Calculated properties

Rb2HCl [P4/mmm]
functional: GGA-PBEsol
conventional cell volume (4 atoms): 128.9 Å³

ordered GaP0.2As0.8 [I-4m2]
functional: HISS
conventional cell volume (20 atoms): 438.3 Å³

Sr2Mn2NiSb4 [P4mm]
functional: r²SCAN
conventional cell volume (Z = 1): 227.3 Å³

K2NiTe2 [Immm]
functional: r²SCAN+rVV10
conventional cell volume: 305.2 Å³
number of formula units Z: 2

B3AlP3As [Amm2]
functional: SevenNet-0 (machine-learned potential)
conventional cell volume: 220.1 Å³
number of formula units Z: 2

ordered ZnSn0.5Si0.5P2 [I-4]
functional: HSE
conventional cell volume (16 atoms): 333.9 Å³

ordered Ge0.75Si0.25O2 [P2]
functional: PET-OMat-S+D3(BJ) (machine-learned potential)
conventional cell volume: 107.6 Å³
number of atoms in the cell: 12

HfCl2Br2 [P2/c]
functional: r²SCAN+D3(BJ)
remark: doubtful: two programs disagree under rev-vdW-DF2
conventional cell volume (Z = 2): 299.0 Å³